Calculated properties

formula	symmetry	theory	result
B7Cu3O12	#219	r2SCAN+U	unit-cell volume (176 atoms) 1878 Å³; volume per atom 10.67 Å³
CaB6 (calcium hexaboride)	#221	PBEsol	unit-cell volume 70.28 Å³; number of atoms in the cell 7; volume per atom 10.04 Å³
NbO5Ta	#26	PBEsol	volume of the unit cell 171.6 Å³; number of atoms in the cell 14
Cs2ScAgF6	Fm-3m	r2SCAN	unit cell volume (40 atoms) 723.5 Å³
AgGaCr4S8	F-43m	r2SCAN	volume of the conventional unit cell (56 atoms) 1030 Å³; volume per atom 18.39 Å³
2H-CuGaO2	P63/mmc	PBE+D3	cell volume 89.82 Å³; number of formula units Z 2
GaGeMn2Y	#107	r2SCAN	cell volume V (10 atoms) 181.4 Å³
K2WCl6	I4/mmm	r2SCAN+rVV10	volume of the conventional unit cell 464.0 Å³; number of atoms in the cell 18; volume per atom 25.78 Å³